Computed values

Compound & Space group & System & Theory & Result \\
\hline
ZrMnAl & Cmcm, #63 & - & r²SCAN & density 5.54 g/cm³; energy above competing phases 25 meV/atom; cohesive energy 4.59 eV/atom; states at Fermi level 0.75 per eV per atom \\
CoNi$_7$ & Fm$\bar{3}$m, #225 & biaxially strained by -1.5% in the (001) plane & GGA-PBEsol & density 9.532 g/cm³; mean distance to the nearest neighbour 2.411 Å; shortest distance from Co to its first shell of neighbours 2.411 Å; longest distance from Co to its first shell of neighbours 2.450 Å; strain normal to the (001) plane 1.685 % \\
sulvanite-type Cu$_3$NbTe$_4$ & - & - & r2SCAN+rVV10 & density 6.40 g/cm³; energy above competing phases -77 meV/atom; cohesive energy 3.98 eV/atom \\
Zr$_3$Pt$_2$CuIn$_2$Sb & I$\bar{4}$m2, #119 & - & r²SCAN & density 9.42 g/cm³; energy above competing phases 20 meV/atom; cohesive energy 5.24 eV/atom \\